Q: What does r2SCAN+rVV10 give for monoclinic CdF₂·2H₂O in C2/m?
A: The average Bader volume of Cd is 14.2 Å3, the average Bader volume of O is 17.7 Å3, the average Bader volume of H is 1.6 Å3 and the average Bader volume of F is 14.9 Å3.

Task: estimate the DFT-r2SCAN result for Ag2AlGeS4 in I-4.
Answer: average Bader volume of Ag 22.1 Å3, average Bader volume of Al 5.4 Å3, average Bader volume of Ge 17.3 Å3 and average Bader volume of S 28.1 Å3

Q: What does DFT-r2SCAN give for orthorhombic NbO₂F in Ima2?
A: The average Bader volume of Nb is 9.2 Å3, the average Bader volume of O is 16.3 Å3 and the average Bader volume of F is 15.2 Å3.

Task: estimate the r2SCAN+rVV10 result for monoclinic Rb₄HCl₂F in P2/m.
Answer: average Bader volume of Rb 28.8 Å3, average Bader volume of H 20.6 Å3, average Bader volume of Cl 37.8 Å3 and average Bader volume of F 20.3 Å3

Task: estimate the DFT-r2SCAN result for tetragonal In₂Ba₃O₅Te in P4/mmm.
Answer: average Bader volume of Ba 24.5 Å3, average Bader volume of In 12.9 Å3, average Bader volume of O 14.7 Å3 and average Bader volume of Te 45.1 Å3

Q: What does DFT-r2SCAN give for La3P2O in Pnma?
A: The average Bader volume of La is 22.7 Å3, the average Bader volume of P is 34.0 Å3 and the average Bader volume of O is 13.6 Å3.

Q: What does DFT-r2SCAN give for hexagonal Ni₁₂Ca₂Ge₇ in P6̄?
A: The average Bader volume of Ca is 12.3 Å3, the average Bader volume of Ni is 12.6 Å3 and the average Bader volume of Ge is 15.4 Å3.

Q: What does DFT-r2SCAN give for rhombohedral GaPd₂Ca in R3̄m?
A: The average Bader volume of Ca is 14.2 Å3, the average Bader volume of Pd is 23.8 Å3 and the average Bader volume of Ga is 17.7 Å3.

Q: What does DFT-r2SCAN give for tetragonal PtMoZr₂ in P4/mmm?
A: The average Bader volume of Zr is 14.0 Å3, the average Bader volume of Mo is 21.6 Å3 and the average Bader volume of Pt is 24.2 Å3.

Q: What does r2SCAN+rVV10 give for orthorhombic Bi₅SnCa₂ in Cmmm?
A: The average Bader volume of Ca is 15.2 Å3, the average Bader volume of Sn is 31.6 Å3 and the average Bader volume of Bi is 34.9 Å3.

Task: estimate the r2SCAN+rVV10 result for triclinic C₃H₁₁N₆O₃PS₂ in P1̄.
Answer: average Bader volume of C 3.9 Å3, average Bader volume of H 2.8 Å3, average Bader volume of P 6.9 Å3, average Bader volume of O 16.6 Å3, average Bader volume of N 15.4 Å3 and average Bader volume of S 35.2 Å3

Q: What does DFT-r2SCAN give for tetragonal ordered Hf₀.₂Ti₀.₈Zn in P4/mmm?
A: The average Bader volume of Hf is 16.4 Å3, the average Bader volume of Ti is 12.1 Å3 and the average Bader volume of Zn is 18.4 Å3.

Task: estimate the DFT-r2SCAN result for RbPaNb2O8 in P-3m1.
Answer: average Bader volume of Rb 27.3 Å3, average Bader volume of Pa 16.0 Å3, average Bader volume of Nb 12.4 Å3 and average Bader volume of O 20.3 Å3

Task: estimate the DFT-r2SCAN result for monoclinic MoP₄ in C2/c.
Answer: average Bader volume of Mo 14.6 Å3 and average Bader volume of P 16.7 Å3

Task: estimate the DFT-r2SCAN result for hexagonal Ni₂₆Ce₉P₁₂ in P6̄m2.
Answer: average Bader volume of Ce 18.3 Å3, average Bader volume of Ni 12.3 Å3 and average Bader volume of P 15.6 Å3

Q: What does DFT-r2SCAN give for tetragonal Ga₄Pd₃NiSr₂ in P4̄m2?
A: The average Bader volume of Sr is 18.3 Å3, the average Bader volume of Ni is 17.4 Å3, the average Bader volume of Pd is 23.6 Å3 and the average Bader volume of Ga is 17.4 Å3.

Q: What does r2SCAN+rVV10 give for monoclinic Bi₂La₄SbN₂ in C2/m?
A: The average Bader volume of La is 23.3 Å3, the average Bader volume of Bi is 46.6 Å3, the average Bader volume of Sb is 37.9 Å3 and the average Bader volume of N is 17.3 Å3.

Q: What does DFT-r2SCAN give for La3Au2Zn2Ge4 in Immm?
A: The average Bader volume of La is 22.6 Å3, the average Bader volume of Au is 26.7 Å3, the average Bader volume of Zn is 16.0 Å3 and the average Bader volume of Ge is 22.3 Å3.

Q: What does r2SCAN+rVV10 give for triclinic C₇H₉BrClNO₄ in P1̄?
A: The average Bader volume of C is 10.4 Å3, the average Bader volume of H is 5.1 Å3, the average Bader volume of O is 15.7 Å3, the average Bader volume of N is 12.5 Å3, the average Bader volume of Br is 37.0 Å3 and the average Bader volume of Cl is 5.2 Å3.

Q: What does DFT-r2SCAN give for orthorhombic Al₆NbTi₅ in Immm?
A: The average Bader volume of Ti is 12.7 Å3, the average Bader volume of Nb is 20.1 Å3 and the average Bader volume of Al is 18.4 Å3.

Q: What does r2SCAN+rVV10 give for monoclinic C₁₂H₂₆O₂ in P2₁/c?
A: The average Bader volume of C is 7.9 Å3, the average Bader volume of H is 6.0 Å3 and the average Bader volume of O is 16.4 Å3.

Q: What does DFT-r2SCAN give for tetragonal ZnPt₂ScBa in I4̄m2?
A: The average Bader volume of Ba is 24.8 Å3, the average Bader volume of Sc is 11.7 Å3, the average Bader volume of Pt is 29.1 Å3 and the average Bader volume of Zn is 16.5 Å3.

Task: estimate the r2SCAN+rVV10 result for triclinic C₁₂H₁₇N₃O₂ in P1̄.
Answer: average Bader volume of C 9.3 Å3, average Bader volume of H 5.9 Å3, average Bader volume of O 17.4 Å3 and average Bader volume of N 15.7 Å3

Q: What does r2SCAN+rVV10 give for monoclinic C₁₃H₁₂O₃ in P2₁?
A: The average Bader volume of C is 10.1 Å3, the average Bader volume of H is 6.0 Å3 and the average Bader volume of O is 15.6 Å3.